Within DFT (r2SCAN), Zr6CO (No. 163) is found to have a convex hull distance ΔE_hull of 40 meV per atom, an atomization energy per atom of 6.57 eV/atom, a total DOS at the Fermi energy of 0.51 per eV per atom, a Sommerfeld parameter γ from the bare DOS at EF of 9.68 mJ/(mol K²) and a density ρ of 6.42 g cm⁻³.

Rb6MnP4 (No. 186) was studied in r2SCAN+rVV10, where its convex hull distance ΔE_hull equals 132 meV per atom, its atomization energy per atom equals 2.43 eV/atom, its total DOS at the Fermi energy equals 0.85 per eV per atom, its Sommerfeld parameter γ from the bare DOS at EF equals 22.0 mJ/(mol K²) and its density ρ equals 3.10 g cm⁻³.

SrScPd (No. 129) was studied in DFT (r2SCAN), where its convex hull distance ΔE_hull equals 68 meV per atom, its atomization energy per atom equals 3.85 eV/atom, its total DOS at the Fermi energy equals 0.91 per eV per atom, its Sommerfeld parameter γ from the bare DOS at EF equals 6.42 mJ/(mol K²) and its density ρ equals 4.72 g cm⁻³.

LaAg2Zn9 (R-3m) was studied in DFT (r2SCAN), where its convex hull distance ΔE_hull equals 69 meV per atom, its atomization energy per atom equals 2.08 eV/atom, its total DOS at the Fermi energy equals 0.23 per eV per atom, its Sommerfeld parameter γ from the bare DOS at EF equals 6.6 mJ/(mol K²) and its density ρ equals 7.95 g cm⁻³.